First-principles data

Within r2SCAN meta-GGA, Mn5Si3-type Y₅Si₃ is found to have a cell volume V of 396.2 Å³ and a number of atoms in the cell of 16.
tetragonal K₂In₂PbSn (P4mm, tetragonal) was studied in MACE-MPA-0 (machine-learned potential), where its unit cell volume equals 216.0 Å³, its number of formula units Z equals 1 and its volume per atom equals 36.00 Å³.
rhombohedral GeBiTe₃ (R3̄, rhombohedral) was studied in r²SCAN+D3(BJ), where its unit cell volume (hexagonal axes) equals 1014 Å³, its number of formula units Z equals 6 and its volume per atom equals 33.78 Å³.
hexagonal Zr₃Al₃C₅ (P6₃/mmc, hexagonal) was studied in DFT (PBE), where its unit cell volume equals 270.1 Å³ and its number of formula units Z equals 2.
Ag6Zn2Ga3 (R-3m) was studied in r2SCAN meta-GGA, where its cell volume V (hexagonal axes) equals 547.5 Å³ and its number of formula units Z equals 3.
Na2ZnSnSTe3 (Cm) was studied in r2SCAN meta-GGA, where its conventional cell volume (Z = 2) equals 524.7 Å³.
Within r²SCAN+rVV10, monoclinic InGaTe₃ (Cc, monoclinic) is found to have a unit cell volume (Z = 4) of 674.4 Å³ and a volume per atom of 33.72 Å³.
Within rev-vdW-DF2, rhombohedral PbRuN₂ (R3m, rhombohedral) is found to have a unit cell volume (hexagonal axes, 12 atoms) of 189.9 Å³ and a volume per atom of 15.83 Å³.
cubic ZrCo₄Cu (F4̄3m, cubic) was studied in r2SCAN meta-GGA, where its unit cell volume equals 305.5 Å³, its number of formula units Z equals 4 and its volume per atom equals 12.73 Å³.
Within HISS, rhombohedral CsLaIn₂Br₆ (R3, rhombohedral) is found to have a cell volume (hexagonal axes, 30 atoms) of 1315 Å³ and a volume per atom of 43.85 Å³.
Within r2SCAN meta-GGA, trigonal KPrMgCdS₄ (P3m1, trigonal) is found to have a unit cell volume (8 atoms) of 210.6 Å³ and a volume per atom of 26.33 Å³.
Within r2SCAN meta-GGA, hexagonal Cu₃Sc₂GaO₆ (P6₃22, hexagonal) is found to have a volume of the unit cell (Z = 2) of 290.6 Å³.
rhombohedral ZnAl (R3̄m, rhombohedral) was studied in r2SCAN meta-GGA, where its unit cell volume (hexagonal axes, Z = 6) equals 182.9 Å³ and its volume per atom equals 15.24 Å³.
Within r2SCAN meta-GGA, orthorhombic K₃Hg₂ (Immm, orthorhombic) is found to have a unit cell volume (10 atoms) of 419.3 Å³.
SnGeSiSe6 (P2) was studied in SevenNet-0 (machine-learned potential), where its unit cell volume equals 338.7 Å³, its number of formula units Z equals 1 and its volume per atom equals 37.63 Å³.
Within r2SCAN meta-GGA, cubic HfNbTc₂ (Fm3̄m, cubic) is found to have a unit cell volume (Z = 4) of 264.5 Å³.
Within r2SCAN meta-GGA, ScZnIn (P63mc) is found to have a unit cell volume of 120.5 Å³ and a number of formula units Z of 2.
Within CAM-B3LYP, Li2Al2SeTe3 (C2) is found to have a unit cell volume of 452.1 Å³ and a number of atoms in the cell of 16.
rhombohedral BaGe₇P₁₂ (R3̄, rhombohedral) was studied in r2SCAN meta-GGA, where its volume of the unit cell (hexagonal axes) equals 1311 Å³ and its number of atoms in the cell equals 60.
rhombohedral NiAl₃ (nickel trialuminide) (R3̄m, rhombohedral) was studied in MACE-MPA-0 (machine-learned potential), where its unit cell volume (hexagonal axes, Z = 3) equals 173.6 Å³ and its volume per atom equals 14.46 Å³.
Within rev-vdW-DF2, tetragonal LuSbSe (P4/nmm, tetragonal) is found to have a unit cell volume of 145.7 Å³ and a number of atoms in the cell of 6.
Within r2SCAN meta-GGA, cubic Ti (titanium) (Pm3̄n, cubic) is found to have a volume of the unit cell (8 atoms) of 142.0 Å³.
rhombohedral Sc₄PdNi₂Cu (R3̄m, rhombohedral) was studied in r²SCAN+SOC, where its volume of the unit cell (hexagonal axes, Z = 3) equals 396.1 Å³.
Within r2SCAN meta-GGA, tetragonal Cs₂AlH₅ (I4mm, tetragonal) is found to have a unit cell volume of 998.9 Å³, a number of formula units Z of 6 and a volume per atom of 20.81 Å³.